First-principles data

Compound; Symmetry; Theory; Result
triclinic Ag9Ge2O8(NO3); P1, No. 1; r²SCAN; "electron effective mass me* at 18° to [1−10] 0.37 m₀; conduction-band effective mass at 19° from the normal to the (001) plane 0.53 m₀; electron effective mass me* at 11° to [110] 0.88 m₀"
tetragonal Zr2TaAl2; P4/mbm, No. 127; r²SCAN; ρλ along the worst axis 22.0 ×10⁻¹⁶ Ω m²